{"compound": "ZnZr2ScN", "space_group": "P4/mmm", "method": "HSE06", "unit cell volume (Z = 1) [Å³]": 85.58, "volume per atom [Å³]": 17.12}
{"compound": "In3As2Sb", "space_group": "P3m1", "method": "SevenNet-l3i5+D3(BJ) (machine-learned potential)", "unit cell volume (6 atoms) [Å³]": 184.5}
{"compound": "Mo3Nb", "space_group": "Immm", "method": "optPBE-vdW", "unit cell volume [Å³]": 131.1, "number of formula units Z": 2}
{"compound": "Al2Ga5NAs6", "space_group": "R3m", "method": "GFN1-xTB (tight binding)", "unit cell volume (hexagonal axes) [Å³]": 910.8, "number of formula units Z": 3}
{"compound": "Li3PS4 (lithium tetrathiophosphate)", "space_group": "I-42m", "method": "r²SCAN+rVV10", "unit cell volume (Z = 2) [Å³]": 307.6}
{"compound": "PbCu2BeSe4", "space_group": "Fmm2", "method": "PBEsol", "unit cell volume [Å³]": 697.4, "number of atoms in the cell": 32}
{"compound": "Sn2NiCu2Ag3", "space_group": "Pmm2", "method": "LDA", "unit cell volume [Å³]": 123.7, "number of atoms in the cell": 8}
{"compound": "Al2NP", "space_group": "Pmm2", "method": "MACE-MPA-0 (machine-learned potential)", "unit cell volume (Z = 3) [Å³]": 177.7, "volume per atom [Å³]": 14.81}
{"compound": "Co2NiPtB4", "space_group": "Cm", "method": "PBEsol", "unit cell volume [Å³]": 135.1, "number of formula units Z": 2, "volume per atom [Å³]": 8.443}
{"compound": "Ga2STe2", "space_group": "C2/m", "method": "rev-vdW-DF2", "unit cell volume [Å³]": 608.5, "number of formula units Z": 4}
{"compound": "ZnMgSiGeO6", "space_group": "R3", "method": "PBE", "unit cell volume (hexagonal axes) [Å³]": 292.5, "number of atoms in the cell": 30}
{"compound": "Nb5VN6", "space_group": "P-62m", "method": "PET-OMat-S (machine-learned potential)", "unit cell volume (12 atoms) [Å³]": 126.8, "volume per atom [Å³]": 10.57}
{"compound": "CsCl-type RhLu", "method": "PBE", "unit cell volume [Å³]": 37.96, "number of atoms in the cell": 2, "volume per atom [Å³]": 18.98}
{"compound": "MoCr2Si", "space_group": "Ama2", "method": "MACE-MPA-0 (machine-learned potential)", "unit cell volume (Z = 4) [Å³]": 201.6}
{"compound": "Rh4Zr4As3P", "space_group": "P-43m", "method": "r2SCAN", "unit cell volume [Å³]": 220.8, "number of formula units Z": 1, "volume per atom [Å³]": 18.40}
{"compound": "Pb2LiCsBr6", "space_group": "P4/mmm", "method": "PET-OMAD-S (machine-learned potential)", "unit cell volume [Å³]": 399.8, "number of atoms in the cell": 10}
{"compound": "Mg3SiO", "space_group": "C2/c", "method": "r²SCAN+rVV10", "unit cell volume (60 atoms) [Å³]": 1147}
{"compound": "SnPb5S3Se3", "space_group": "Cm", "method": "PBE", "unit cell volume (Z = 2) [Å³]": 678.5}
{"compound": "AgPd2Na2", "space_group": "Immm", "method": "r2SCAN", "unit cell volume [Å³]": 208.6, "number of formula units Z": 2}
{"compound": "CdGeAs2 (cadmium germanium diarsenide)", "space_group": "Fdd2", "method": "r2SCAN", "unit cell volume [Å³]": 809.6, "number of formula units Z": 8}
{"compound": "Y4Bi4AuRhSn6O28", "space_group": "P2", "method": "r²SCANh", "unit cell volume [Å³]": 571.6, "number of atoms in the cell": 44}
{"compound": "NiAlP", "space_group": "P-6m2", "method": "r2SCAN", "unit cell volume [Å³]": 40.06, "number of formula units Z": 1}
{"compound": "Sn2K2O3", "space_group": "Pnma", "method": "r2SCAN", "unit cell volume [Å³]": 671.7, "number of formula units Z": 4, "volume per atom [Å³]": 23.99}
{"compound": "MnAgO2", "space_group": "P2/c", "method": "r2SCAN", "remark": "doubtful", "unit cell volume [Å³]": 96.82, "number of atoms in the cell": 8, "volume per atom [Å³]": 12.10}
{"compound": "Ca2Cd3O5", "space_group": "C2/m", "method": "r2SCAN", "unit cell volume [Å³]": 531.2, "number of formula units Z": 4}
{"compound": "IrCeGe3", "space_group": "I4mm", "method": "SevenNet-0 (machine-learned potential)", "unit cell volume (Z = 2) [Å³]": 198.4}
{"compound": "PdPtCo2", "space_group": "P4/mmm", "method": "SevenNet-l3i5 (machine-learned potential)", "unit cell volume (Z = 2) [Å³]": 108.2, "volume per atom [Å³]": 13.52}
{"compound": "Ti2O3 (dititanium trioxide)", "space_group": "P-1", "method": "r²SCAN+U", "unit cell volume (10 atoms) [Å³]": 108.4}
{"compound": "V4Mn3NdO12", "space_group": "Im-3", "method": "r2SCAN", "unit cell volume [Å³]": 411.6, "number of atoms in the cell": 40, "volume per atom [Å³]": 10.29}
{"compound": "TlGeI3", "space_group": "Pnma", "method": "r²SCAN+rVV10", "unit cell volume [Å³]": 717.4, "number of formula units Z": 4}
{"compound": "Tl2AlF5", "space_group": "I4mm", "method": "vdW-DF3-opt1", "unit cell volume [Å³]": 296.8, "number of formula units Z": 2}
{"compound": "AlIrZrMg", "space_group": "F-43m", "method": "HSEsol", "unit cell volume (16 atoms) [Å³]": 258.1}